AlTeSe₄ (P2/m) by r²SCAN+rVV10 (remark: metallic, and in good metals electrons carry most of the heat) -> B/G ratio 1.65, speed of sound (longitudinal) 3.41 km s⁻¹, transverse sound velocity 1.97 km s⁻¹, average speed of sound 2.19 km s⁻¹, θD 224 K, theoretical minimum κL 0.48 W/(m·K)
hexagonal YAlO₃ (P6₃/mmc) by PBE0 -> computed lowest direct bandgap 6.46 eV
Ba2CeYO5 (Cmc21) by r²SCAN+U -> mean Bader effective charge QB of Ba 1.51 e, mean Bader effective charge QB of Ce 1.98 e, mean Bader effective charge QB of Y 2.17 e, mean Bader effective charge QB of O -1.43 e
OsTc₂O₈ (P3̄m1) by r²SCAN+rVV10 -> volume 14.1 Å³ per atom
Ba₅SrZn₆ (Cmmm) by r²SCAN -> bulk modulus B0 24 GPa
SnPt₃S₈ (C2/m), under biaxial strain of +2.4% in the (100) plane by GLLB-SC (remark: doubtful) -> effective mass of electrons 0.42 m_0
Ni3Cu (P4/mmm) by r²SCAN -> volume 10.7 Å³ per atom
ordered Mg₀.₅Zn₀.₅Te (R3m) by r²SCAN (remark: signs depend on the cell's orientation) -> SHG tensor component d22 -26.8 pm/V, SHG tensor component d33 26.3 pm/V, SHG tensor component d31 -15.6 pm/V
B₆As(011̄2)/V₂O₅(001) by r²SCAN+rVV10 with HSE06 band edges -> Ev(B₆As) - Ev(V₂O₅) 0.919 eV, Ec(B₆As) - Ec(V₂O₅) 1.48 eV
AuCu₂Zn (I4̄m2) by MACE-MPA-0 (machine-learned potential) -> lowest optical-branch frequency at the BZ center (negative for an imaginary mode) 87.53 cm^-1
phosgenite (Pb₂(CO₃)Cl₂) by r²SCAN -> Pb-site Vzz -21.7 ×10²¹ V/m², asymmetry parameter of the electric field gradient at Pb 0.17, C-site Vzz 2.89 ×10²¹ V/m², asymmetry parameter of the electric field gradient at C 0.14
Ba₄In₂Se₂S₅ (P4/mbm), calculated at 600 K by r²SCAN+rVV10 -> median MFP of heat-carrying phonons 11 nm, median speed of heat-carrying phonons 1.9 km s⁻¹, median relaxation time of heat-carrying phonons 5.5 ps